At the HSE06 level, O2 Sc2 Se9 Zr4 (C2/m) shows a calculated energy gap of 1.10 eV.
According to HSE06, potassium trichlorostannate (R-3) has a calculated energy gap of 4.40 eV.
According to LAK, Be2 Ca1 N2 (I4/mcm) has a calculated energy gap of 3.16 eV.
At the GW (G₀W₀@PBE) level, cubic boron arsenide (+3.6% axial strain along [111] at fixed cross-section) shows a calculated energy gap of 1.68 eV. In experiments on unstrained BAs (zincblende, F-43m), the band gap is 1.82 eV.
According to HSE06@PBE, MoSeTe (P63mc) (at 4 GPa) has a calculated energy gap of 0.82 eV.
At the PBE level, zinc-blende ZnSe (F-43m) shows a calculated energy gap of 1.15 eV. In experiments on ZnSe (F-43m), the band gap is 2.67 eV (cubic, 300 K).
At the PBE level, α-gallium oxide (R-3c) shows a calculated energy gap of 2.34 eV. Measurements on it find a band gap of 5.1 eV (α, corundum).
At the r2SCAN level, Al2 Br1 Cl1 O2 (Pmm2) shows a calculated energy gap of 5.01 eV.